DFT results

Formula; Space group; Theory; Remark; Net magnetic moment [μB per formula unit]
rhombohedral Cr3 N4 Zr1; No. 166; GGA-PBE; "doubtful; another spin order may be lower"; 7.76